Simulation summary

AlInP₂ (I4̄2d), P_Al | DFT-HSE06 | (2+/+) level relative to the valence band maximum 1.32 eV | (2+/+) level's depth below the conduction band minimum 1.04 eV | (+/0) level relative to the valence band maximum 1.36 eV | (+/0) level's depth below the conduction band minimum 1.00 eV | (0/-) level relative to the valence band maximum 2.27 eV | (0/-) level's depth below the conduction band minimum 0.09 eV
BaZnGaF7 (P21/c) | DFT-r2SCAN | ΔE_hull 0.0 meV/atom | E_coh per atom 4.50 eV per atom | mass per unit volume 5.14 g/cm³
wadeite-type O₉Si₃TiTl₂ | DFT-r2SCAN | formation energy -2.68 eV per atom
Sc2SeS (P63/mmc), (11-20) surface, 9.2 Å film | DFT (LDA) (remark: doubtful: it includes the strain energy of another functional's geometry) | surface energy γ 1.29 J m-2
CdF₈HfLi₂ (I4̄) | DFT-HSE06 | calculated direct band gap 8.37 eV | calculated band-gap energy (incl. SOC) 8.18 eV | calculated spin-orbit-corrected direct band-gap energy 8.36 eV
CaClI (C2/m) | HSE06+D3(BJ) | GH 7.36 GPa | VRH-averaged elastic modulus E 19.47 GPa | Γ-point frequency of the computational cell's topmost phonon branch 268.9 1/cm | excess enthalpy over a mechanical mixture of R3̄m CaI₂ and R3̄m CaCl₂ 10.32 meV/atom | Poisson's ratio from the Hill-averaged bulk and shear moduli 0.322
SiS2 (P21/c) | DD-r2SCANH | smallest vertical gap relative to the band gap Eg, both from DD-r2SCANH 0.22 eV
Mn₂Na₃S₆Ta (C2/m) | DFT-r2SCAN | ΔE_hull 19 meV/atom | E_coh per atom 4.21 eV per atom | mass per unit volume 3.94 g/cm³ | formation energy per atom including spin-orbit coupling -1.257 eV per atom
Ag₅AsSe₄ (P1) | r2SCAN+rVV10 | As-site Vzz -14.2 ×10²¹ V/m² | arsenic electric field gradient (EFG) asymmetry parameter 0.19 | size of the As NMR quadrupolar coupling CQ 106 MHz | highest nuclear quadrupole resonance frequency of arsenic 53.5 MHz
In₂SbTi₅ (I4/mmm), Sb_Ti× (next to 4 In, 2 Sb and 6 Ti), relative to the pure elements, supercell of 32 atoms | DFT-PBEsol | energy of formation 0.93 eV
CaI2 (P-3m1) | DFT-HSE06 | calculated band gap 4.55 eV [expt.: band gap 6.0 eV]
O₅PVZn (C2/c) | r2SCAN+U | electron effective mass along c 0.98 mₑ | conduction-band effective mass along the bc-plane normal 3.5 mₑ
Br₃NbO (P4̄2₁m) | r2SCAN and r2SCAN+rVV10 (remark: signs depend on the cell's orientation) | lattice contribution to the linear electro-optic coefficient r63 -0.68 pm/V | lattice contribution to the linear electro-optic coefficient r41 -0.44 pm/V
Se₂Si (I4̄2d), B_Si, at the chemical potential limit most favorable to the defect | r2SCAN+rVV10 with HSE06 band edges (remark: further charges may be stable) | formation energy (charge 0, Fermi level at VBM) 0.88 eV | formation energy (charge -1, Fermi level at VBM) 1.74 eV
Mg₄Ni₃Sn₈ (P4̄m2) | DFT-r2SCAN | mass per unit volume 6.29 g/cm³
Br₃CsGa (P2₁/c) | r2SCAN+rVV10 | Cs-site Vzz 4.48 ×10²¹ V/m² | cesium electric field gradient (EFG) asymmetry parameter 0.97 | size of the Cs NMR quadrupolar coupling CQ 0.371 MHz | highest nuclear quadrupole resonance frequency of cesium 0.072 MHz | Ga-site Vzz -9.22 ×10²¹ V/m² | gallium electric field gradient (EFG) asymmetry parameter 0.10
wurtzite CdS (P6₃mc), ε_[11̄00] = -1.5%, uniaxial | DFT-r2SCAN | E_strain 0.942 meV/atom | uniaxial stress σ (positive in tension) -0.695 GPa
Bi₀.₄₂₉Sb₃.₅₇₁GeTe₇ (P3̄m1), statistically disordered mixed crystal | r2SCAN+rVV10 | ΔH_mix 0.4 meV/atom | ΔH_mix/[x(1 − x)] 0.014 eV per shared site | mass per unit volume 6.46 g/cm³ | relative excess volume V^E/V_Vegard 0.2 %
GeMn₂Ni₃ (R3̄m) | DFT-r2SCAN | d ln M/d ln V 0.46 | bulk modulus (K) 153 GPa
Ni₁₂Si₃Zn (P4/mmm) | DFT-r2SCAN | plasma frequency ωp 2.46 eV | √⟨v_F²⟩ 2.08 ×10⁵ m/s | bulk resistivity × electron mean free path 20.3 ×10⁻¹⁶ Ω m² | plasma frequency along the direction where it is lowest 2.01 eV | max. plasma freq. 2.65 eV | resistivity scaling figure of merit ρλ for the best axis 17.7 ×10⁻¹⁶ Ω m²
GaIrNiTa (I4̄m2) | DFT-r2SCAN | unscreened Drude plasma frequency ħω_p 1.53 eV | smallest principal value of unscreened ħω_p 1.15 eV | lowest bulk plasmon energy 19.10 eV | solar absorptance of an opaque sample 45 % | luminous transmittance of a 10 nm thick film 15 % | width of the hyperbolic region 0.00 eV
GeSi₃V₂W₂ (Pm) | PET-OMAD-S (machine-learned potential) | incompressibility 192 GPa
NaHg2GaCl4 (P1) | r2SCAN+SOC | valence-band spin-splitting energy 4 meV | magnitude of the conduction-band spin splitting 59 meV
AuClO₂Sr₂ (R3̄m) | DFT-r2SCAN (remark: without LO-TO splitting) | top zone-centre optical mode 598 1/cm
BaCr₂O₄ (Pmmn) | r2SCAN+U | specific heat capacity at room temperature 0.442 J/g·K
Ni₂Zn₉Zr₃ (Immm) | DFT-r2SCAN | imaginary part of the dielectric constant due to interband transitions at 0.5 eV 85 | imaginary part of the dielectric constant due to interband transitions at 0.75 eV 50 | imaginary part of the dielectric constant due to interband transitions at 1 eV 45 | imaginary part of the dielectric constant due to interband transitions at 1.25 eV 30 | imaginary part of the dielectric constant due to interband transitions at 1.5 eV 24 | imaginary part of the dielectric constant due to interband transitions at 2 eV 16
BiFeIrO₆ (P3̄1c) | r2SCAN+U | shear modulus of elasticity 78.3 GPa | Young's modulus E 203 GPa | Poisson's ratio 0.30 | mass per unit volume 8.78 g/cm³ | bulk modulus (K) 157 GPa | A^U 0.65
Ba7Au2In2 (Cmmm) | DFT-r2SCAN | electronic density of states N(EF) with SO coupling 1.01 per eV per atom
Al₂Ga₃InP₆ (P3m1) | MACE-MPA-0 (machine-learned potential) | formation energy -0.44 eV per atom
Al₆BTa₁₀ (P3̄1m) | r2SCAN, with independent particles | optical constant k of the film at 365 nm 2.58 | thin-film refractive index (n) at λ = 365 nm 2.50
Ga₃LaPt₂ (Cmcm) | DFT-r2SCAN | La-site Vzz -9.23 ×10²¹ V/m² | size of the La NMR quadrupolar coupling CQ 46.0 MHz | highest nuclear quadrupole resonance frequency of lanthanum 9.84 MHz
orthorhombic CaSO₄(100) with a tetragonal ScVO₄(100) overlayer | r2SCAN+rVV10 with HSE06 band edges | VBO (ScVO₄ − CaSO₄) 0.511 eV | CBO (ScVO₄ − CaSO₄) -3.57 eV